Within DFT-r2SCAN, Sc4GeP2Se in P4/mmm is found to have an elastic shear modulus of 59 GPa and a Young's modulus E of 147 GPa.

Li2Nb3N4 in R-3m was studied in DFT-r2SCAN, where its elastic shear modulus equals 131 GPa and its Young's modulus E equals 321 GPa.